First-principles data

When CdI₂ (space group Pnma, orthorhombic) is calculated with r2SCAN+rVV10, the unit cell volume (Z = 4) is 431.3 Å³ and the volume per atom is 35.94 Å³. We ran optB88-vdW on InGaAlAs3 (space group P3m1) and found that its unit cell volume (Z = 2) is 311.6 Å³. When Ag₄Cu₂AsPSe₈ (space group C2, monoclinic) is calculated with DFT-PBEsol, the unit cell volume is 741.9 Å³ and the number of atoms in the cell is 32. We ran PET-OMat-S (machine-learned potential) on Sr2HfZrO6 (space group Amm2) and found that its unit cell volume (20 atoms) is 287.8 Å³.